| compound | symmetry | functional | result |
|---|---|---|---|
| La2Au2SnSi | #156 | r2SCAN meta-GGA | interband imaginary permittivity ε″ at 0.5 eV 12; interband imaginary permittivity ε″ at 0.75 eV 11; interband imaginary permittivity ε″ at 1 eV 40; interband imaginary permittivity ε″ at 1.25 eV 42; interband imaginary permittivity ε″ at 1.5 eV 28; interband imaginary permittivity ε″ at 2 eV 15 |
| LaRh2Ga9 | #191 | r2SCAN meta-GGA | interband imaginary permittivity ε″ at 3 eV 17; interband imaginary permittivity ε″ at 5 eV 8.7 |